* Y solute in Cu at 500 K: DFT (r2SCAN) free energy of segregation to grain boundaries -1.46 eV, segregation energy at the deepest site -1.65 eV, volume added per dissolved atom 16.6 Å³
* anatase TiO<sub>2</sub>, diffusion of interstitial H, +1 charge state: RPA+ on HSE06's orbitals (remark: this method missed its lab check) migration barrier (within the (0 0 1) plane) 0.54 eV
* rhombohedral MnTiH<sub>6</sub> (space group R-3m): hybrid DFT (HSE06) net magnetic moment 0.35 μB per atom
* rhombohedral Rb<sub>3</sub>YI<sub>6</sub> (space group R-3): r2SCAN+rVV10 formation energy -1.92 eV per atom